Computed values

compound	symmetry	system	functional	remark	result
Pb3GeO5	P-43m	-	AM05	without LO-TO splitting	highest zone-center phonon frequency 697 cm⁻¹
CaPtSn3	I4mm	-	r²SCAN	-	mean Bader basin volume (Ca) 16.4 Å³; mean Bader basin volume (Pt) 29.4 Å³; mean Bader basin volume (Sn) 27.3 Å³
Ag2CoSnS4	I-4	(001)-plane biaxial strain: -1%	r²SCAN	-	lattice constant a 5.708 Å; lattice constant c 11.00 Å; density 4.831 g/cm³; mean distance to the nearest neighbour 2.361 Å; shortest distance from Co to its first shell of neighbours 2.275 Å; longest distance from Co to its first shell of neighbours 2.275 Å
Mn2FeZnC	P4/mmm	-	r²SCAN	-	plasma frequency 2.38 eV; rms Fermi velocity 2.65 ×10⁵ m/s; resistivity times mean free path 25.3 ×10⁻¹⁶ Ω m²; lowest plasma frequency 2.32 eV; highest plasma frequency 2.49 eV; resistivity times mean free path along best axis 24.4 ×10⁻¹⁶ Ω m²
ZrCoPtZn	F-43m	-	r²SCAN	-	shear modulus 55.1 GPa; Young's modulus 149 GPa; Poisson ratio 0.35; density 11.1 g/cm³; hydrostatic bulk modulus 165 GPa; universal anisotropy index 0.96
CsMnCr(CN)6	F-43m	-	r²SCAN	has imaginary modes	most imaginary phonon frequency -31 cm-1; highest phonon frequency 2202 cm-1
MgOs3B4	Cmcm	conduction electrons	HSE06 + spin-orbit coupling	-	Seebeck coefficient at 600 K (doping 1e+18 per cm³) -3 μV/K; Seebeck coefficient at 600 K (doping 1e+19 per cm³) -3 μV/K; Seebeck coefficient at 600 K (doping 1e+20 per cm³) -2 μV/K; Seebeck coefficient at 600 K (doping 1e+21 per cm³) 3 μV/K
HgIn4As4Se	R3m	C_{As}, 3a site at x = 0, y = 0, z = 0.25, growth conditions giving the lowest defect formation energy	r2SCAN+rVV10 with HSE06 band edges	-	formation energy with Fermi level at valence band top (charge +1) 3.95 eV; formation energy with Fermi level at valence band top (charge 0) 3.39 eV; formation energy with Fermi level at valence band top (charge -1) 3.42 eV
Sc2Ti2CdSb	I4mm	-	GGA-PBEsol	-	volume 20.5 Å³ per atom
ScMg2In4	Cmmm	-	r²SCAN	-	formation energy -0.24 eV per atom
BaSr2TeO6	P21/c	-	r²SCAN	-	elastic constant (C11) 163 GPa; elastic constant (C12) 85.0 GPa; elastic constant (C13) 65.3 GPa; elastic constant (C22) 178 GPa; elastic constant (C23) 52.0 GPa; elastic constant (C33) 149 GPa
NbCuSi	P4/nmm	-	r²SCAN	-	absorption of a small sphere in water (400 to 700 nm) 11 μm²/μm³; absorption of a small sphere in water (700 to 1350 nm) 4.5 μm²/μm³
Ni6CuSb	P-6m2	-	r²SCAN	-	shear modulus 72.4 GPa; Young's modulus 193 GPa; Poisson ratio 0.33; density 9.55 g/cm³; hydrostatic bulk modulus 191 GPa; universal anisotropy index 0.21
monoclinic europium orthosilicate	-	-	r²SCAN	-	bulk modulus 96 GPa
BaHgP2O7	P-1	-	r2SCAN shifted to the HSE06 gap	-	refractive index at long wavelengths 1.75; electronic permittivity 3.05; refractive index at 589 nm 1.77; birefringence at long wavelengths 0.044; birefringence at 589 nm 0.050; Abbe number 47
anticotunnite lithium sulphide	-	-	r²SCAN	-	electron mass (along a) 0.61 m_e; electron mass (along b) 0.72 m_e; electron mass (along c) 2.0 m_e
P4/nmm PbClF(001) on Fd-3m Ge(110), fit 2	-	-	r2SCAN+rVV10 with HSE06 band edges	-	valence offset (film less substrate) -3.40 eV; conduction offset (film less substrate) 0.211 eV
Ba4PbSe5	I4	-	r2SCAN+rVV10	-	band centre from the valence band top (filled shells, Se 4p) -0.93 eV
V9Mn12InGa2 (100) surface	I4/mmm	-	r²SCAN	-	surface energy 1.89 J/m²
DyAuAl	Pnma	-	r²SCAN	-	states at the Fermi level 0.50 per eV per atom
Sn5Ge2Si3	Imm2	-0.8% biaxial strain in the (100) plane	DFT-LDA	-	calculated band gap 0.00 eV
Ba5O(PO4)3	P63/m	-	HSE	-	calculated band gap 3.10 eV
Sc4GeSe3	Cmmm	-	r²SCAN	-	mean Bader charge (Sc) 1.61 e; mean Bader charge (Ge) -1.98 e; mean Bader charge (Se) -1.49 e
KSmP4O12	C2/c	-	r²SCAN	-	highest phonon frequency 1353 cm-1; mean phonon frequency 506 cm-1; Debye temperature of the mean phonon frequency 972 K; widest phonon gap 100 cm-1; zero point energy 94.2 meV/atom; isochoric specific heat at 298 K 0.572 J/(g K)